Computed values

Cu2InBSe4 (I-4)
functional: r2SCAN, quasi-harmonic to first order
thermal expansion coefficient along the c axis at 300 K calculated with r2SCAN: 3.0 ppm/K